Simulation summary

orthorhombic Sn2Ni4Sc3Si2 (space group Immm, #71) by DFT-r2SCAN -> n(Sc 3d) per atom summed over filled states 2.0, mean energy of the filled scandium 3d states measured from the Fermi level -2.09 eV, n(Ni 3d) per atom summed over filled states 8.9, mean energy of the filled nickel 3d states measured from the Fermi level -2.06 eV, n(Sn 5s) per atom summed over filled states 1.4, mean energy of the filled tin 5s states measured from the Fermi level -7.85 eV